Simulation summary

| crystal | space group | case | functional | remark | result |
|---|---|---|---|---|---|
| Ta₂CaO₆ | P3̄1m | - | DFT-HSE06 | - | electronic contribution to the dielectric constant 3.74; index of refraction (n) 1.94; linear birefringence 0.298; sub-bandgap reflectance 0.102; α_e 13.6 Å³ per formula unit |
| InRbS₂ | I4/mcm | - | r2SCAN+rVV10 and r2SCAN | - | average LO phonon energy 31 meV |
| RhRb₄O₄ | C2/m | - | DFT-PBEsol | - | formation energy from the elements -1.2 eV atom⁻¹ |
| LaYNiPt | Amm2 | - | DFT-r2SCAN | - | perceptual lightness L* 77; CIE a* 0.00; CIE b* 2; CIELAB chroma 2 |
| amorphous B46Si26P18Al10 oxide | - | - | r2SCAN+rVV10 | a learned potential made the glass | mass density ρ_m 2.259 g/cm³; Young's modulus 51.930 GPa; average coordination number of the cations 3.616; average bond length 1.520 Å; energy of formation from the elements -2.662 eV atom⁻¹ |
| ZnZr₆As₂ | P6̄2m | - | DFT-r2SCAN | - | real permittivity ε′ at 633 nm 1.5; ε″(633 nm) 23 |
| ScAs3O9 | Cc | electrons | r2SCAN + spin-orbit coupling | - | (PF/τ)_max (300 K) 3.2 ×10¹⁰ W/(m K² s); (PF/τ)_max (600 K) 8.2 ×10¹⁰ W/(m K² s); (PF/τ)_max (900 K) 13 ×10¹⁰ W/(m K² s) |
| Sc3As2 | Pnma | - | DFT-r2SCAN | - | real permittivity ε′ at 633 nm 6.6; ε″(633 nm) 7.6 |
| P-6m2 NbN(10-12) on Fm-3m CaS(100), fit 2 | - | - | r2SCAN+rVV10 | this method failed a lab check: work of separation | ideal work of separation (W_sep) 1.67 J m-2 |
| SnNbTi | Cmcm | - | DFT-r2SCAN | - | titanium 3d density of states at the Fermi energy per eV per titanium atom 0.82; niobium 4d density of states at the Fermi energy per eV per niobium atom 0.48; tin 5s density of states at the Fermi energy per eV per tin atom 0.007; tin 5p density of states at the Fermi energy per eV per tin atom 0.10 |
| β-Si3N4 | P63/m | interstitial Mn | DFT-HSE06 | - | full width at half maximum of the emission band at 300 K for electron capture at charge +2 0.55 eV |
| Co₃Mn | Pm3̄m | - | DFT-r2SCAN | - | formation energy from the elements 0.0 eV atom⁻¹ |